Simulation summary

Q: What does r2SCAN give for Y3Mg3CuZnAl (P-6)?
A: The distance to the convex hull is 3 meV per atom, the E_coh per atom is 3.24 eV/atom, the DOS at the Fermi level is 0.59 per eV per atom, the band-structure Sommerfeld coefficient γ_band is 12.51 mJ/(mol K²) and the crystallographic density D_x is 4.05 g/cm³.

Q: What does r2SCAN give for Ag₂AlBS₄ (I4̄)?
A: The vibrational entropy at 50 K is 36.0 J/(mol K), the vibrational entropy at 100 K is 84.0 J/(mol K), the vibrational entropy at 200 K is 165.6 J/(mol K), the vibrational entropy at 298 K is 228.0 J/(mol K), the vibrational entropy at 600 K is 354.4 J/(mol K) and the vibrational entropy at 1000 K is 452.8 J/(mol K).